Simulation summary

With hybrid DFT (HSE06), we obtain for K$_{2}$Mg$_{3}$H$_{8}$ in C2/m a theoretical least direct gap of 4.75 eV.